Simulation summary

r2SCAN0 gives Cs3AsO3 in R-3c a conventional cell volume (hexagonal axes) of 2272 Å³ and a number of formula units Z of 12.

DFT-r2SCAN gives CaAuBi in F-43m a conventional cell volume of 329.4 Å³ and a number of formula units Z of 4.

DFT-r2SCAN gives Ga3NPAs in Imm2 a conventional cell volume of 211.9 Å³ and a number of atoms in the cell of 12.

PET-OMat-S (machine-learned potential) gives Mg2Sc2Co in I4/mmm a conventional cell volume (10 atoms) of 201.8 Å³.

PBE0 predicts that LiCa7Mg15GaO24 in P3m1 has a conventional cell volume (Z = 1) of 506.9 Å³ and a volume per atom of 10.56 Å³.

rVV10 gives TiSnPtS6 in P3m1 a conventional cell volume of 188.7 Å³ and a number of formula units Z of 1.

MACE-MPA-0 (machine-learned potential) predicts that InGaAl2N4 in Amm2 has a conventional cell volume (16 atoms) of 193.6 Å³ and a volume per atom of 12.10 Å³.

PET-MAD-S 1.6 (machine-learned potential) predicts that BaAlGaSe4 in Ama2 has a conventional cell volume of 819.6 Å³ and a number of formula units Z of 4.

DFT-r2SCAN gives CaMg2In2N4 in P-3m1 a conventional cell volume of 254.2 Å³ and a number of formula units Z of 2.

DFT-r2SCAN gives HfTaTe in P4/nmm a conventional cell volume of 141.5 Å³, a number of formula units Z of 2 and a volume per atom of 23.58 Å³.

r2SCAN+rVV10 gives IrWSb4C6O6F26 in P1 a conventional cell volume of 641.5 Å³ and a number of atoms in the cell of 44.

MACE-MPA-0 (machine-learned potential) predicts that rock-salt MnO in Fm-3m (remark: not the ground state) has a conventional cell volume of 93.41 Å³ and a number of atoms in the cell of 8.